DFT results

Ba2BeO3 in Cmce was studied in PBEsol, where its unit cell volume (Z = 8) equals 729.9 Å³.
Within WC, alpha-NaS in P-62m is found to have a unit cell volume (12 atoms) of 270.0 Å³ and a volume per atom of 22.50 Å³.
Within MS-PBEl, ZrGaAl2 in Fmmm is found to have a unit cell volume of 282.0 Å³ and a number of formula units Z of 4.
Within WC, AgInZn in #187 is found to have a unit cell volume of 56.55 Å³ and a number of formula units Z of 1.
Within PBEsol, MgS5Sr4 in #139 is found to have a unit cell volume (Z = 2) of 500.7 Å³.
Within GFN1-xTB (tight binding), ordered Si0.875Ge0.125 in #146 is found to have a unit cell volume (hexagonal axes) of 491.7 Å³, a number of atoms in the cell of 24 and a volume per atom of 20.49 Å³.
Co2FeNi in #123 was studied in PBE, where its unit cell volume (Z = 1) equals 44.44 Å³.
Within r2SCAN+rVV10, HfPRu in #189 is found to have a unit cell volume of 133.0 Å³ and a number of atoms in the cell of 9.
Within r2SCAN, YAu2 in I4/mmm is found to have a unit cell volume of 125.2 Å³, a number of formula units Z of 2 and a volume per atom of 20.87 Å³.
Within MS-B86bl, Al4NiRh in #156 is found to have a unit cell volume of 85.93 Å³ and a number of formula units Z of 1.
Within PBE+U, Cu3GdS3 in #148 is found to have a unit cell volume (hexagonal axes) of 760.2 Å³ and a number of formula units Z of 6.
Within MACE-MPA-0 (machine-learned potential), La2W4Pb3SiC2 in I4mm is found to have a unit cell volume of 478.0 Å³ and a number of formula units Z of 2.
CdS3Zn2 in #44 was studied in r2SCAN+D4, where its unit cell volume equals 253.0 Å³ and its number of atoms in the cell equals 12.
IrPt2 in #164 was studied in optB88-vdW, where its unit cell volume (Z = 1) equals 46.16 Å³.
molybdenum (Mo) in #229 was studied in SevenNet-l3i5 (machine-learned potential), where its unit cell volume (2 atoms) equals 31.90 Å³.
SnGeC2 in Cm was studied in PBEsol, where its unit cell volume equals 330.3 Å³ and its number of formula units Z equals 6.
Al2Ga2S2SeTe in #8 was studied in LDA, where its unit cell volume equals 378.0 Å³, its number of formula units Z equals 2 and its volume per atom equals 23.62 Å³.
Ge3SiO8 in Cmmm was studied in PBE, where its unit cell volume (24 atoms) equals 225.5 Å³.
ordered Hf0.25Ti0.75Si2 in #21 was studied in PBEsol, where its unit cell volume (24 atoms) equals 344.8 Å³.
Within r2SCAN, EuAsO2Cl in P21/m is found to have a unit cell volume of 197.2 Å³ and a number of atoms in the cell of 10.
AuBaCaGa in #160 was studied in r2SCAN, where its unit cell volume (hexagonal axes, Z = 3) equals 413.5 Å³.
Within r2SCAN+rVV10, C2CrHf in #141 (remark: doubtful) is found to have a unit cell volume (16 atoms) of 172.4 Å³.
Within r2SCAN, KLaO6Sn2 in #123 is found to have a unit cell volume of 134.3 Å³ and a number of atoms in the cell of 10.
NaO3W in #221 was studied in PBEsol, where its unit cell volume equals 58.22 Å³ and its number of atoms in the cell equals 5.